First-principles data

At the r2SCAN+D3(BJ) level, BiSbTe3 (R3m) shows an enthalpy of formation of -0.20 eV atom⁻¹.

According to DFT (PBEsol), C2TaTi(10-10) (P-3m1) (3.6 Å film) has a density of states N(E) averaged over approximately EF ± 0.2 eV of 0.441 states/eV per atom.

According to r2SCAN+U, Rb2FeGeF6 (Immm) has an electron effective mass along a of 7.6 m0, an electron effective mass along the b axis of 7.8 m0 and a c-axis electron effective mass of 8.6 m0.

At the r2SCAN meta-GGA level, NSc2 (R-3m) shows a cell volume per atom of 16.0 A^3/atom.